Computed values

mercury telluride (F4̄3m) | SOGGA | unit cell volume (Z = 4) 272.9 Å³
MoGeO₂ (R3̄m) | PBEsol | volume of the unit cell (hexagonal axes) 140.3 Å³ | number of formula units Z 3
Th₄CN₃ (Pm3̄m) | r²SCAN | cell volume 142.7 Å³ | number of atoms in the cell 8 | volume per atom 17.84 Å³
scandium aluminum nitride ScAl₂N₃ (P3̄m1) | PBE+D3(BJ) | volume of the unit cell (12 atoms) 131.8 Å³
Rb₂KPdCl₅F (Cm) | SevenNet-l3i5 (machine-learned potential) | unit cell volume (Z = 2) 572.4 Å³ | volume per atom 28.62 Å³
hafnium titanium nitride HfTiN (P3m1) | PBEsol | cell volume (Z = 1) 41.15 Å³ | volume per atom 13.72 Å³
intermetallic LiLaMg₂ (Cmcm) | r²SCAN | unit cell volume 419.5 Å³ | number of atoms in the cell 16 | volume per atom 26.22 Å³
intermetallic RuAg (Pm3̄m) | optB88-vdW | volume of the unit cell (Z = 1) 31.61 Å³
Zr4Al2S (R-3m) | r²SCAN | unit cell volume (hexagonal axes, Z = 3) 435.8 Å³
AuNp(PO₄)₂ (P1̄) | r2SCAN+U | volume of the conventional unit cell 209.5 Å³ | number of formula units Z 1 | volume per atom 17.46 Å³
potassium titanium fluoride KTiF₃ (R3̄m) | r2SCAN+U | cell volume (hexagonal axes) 225.0 Å³ | number of atoms in the cell 15
strontium manganese vanadium fluoride Sr₂Mn₂VF₁₂ (P1̄) | PBE+U | unit cell volume (Z = 1) 260.1 Å³